Calculated properties

r2SCAN predicts that Ti2Pd2Pt in Cmcm has a bulk modulus of 186 GPa.
r2SCAN predicts that Y3WO6(BO3) in P63 (remark: without LO-TO splitting) has a highest zone-center phonon frequency of 1344 cm⁻¹.